{"compound": "cubic Laves phase NpIr2", "method": "DFT-r2SCAN", "cell volume V (Z = 8) [Å³]": 433.7}